Compound; Symmetry; System; Theory; Remark; Result
Ti2Au2In; P4/mbm, no. 127; -; r2SCAN; metallic, and in good metals electrons carry most of the heat; "bulk over shear modulus 2.46; longitudinal sound speed 4.27 km/s; transverse sound speed 2.19 km/s; mean sound speed 2.45 km/s; Debye temperature 277 K; minimum lattice thermal conductivity 0.69 W/(m K)"
La6SnO12; R-3, no. 148; La_i[0], 38-site supercell; PBEsol; -; density of states within about 0.4 eV of the Fermi level 0.730 states/eV per atom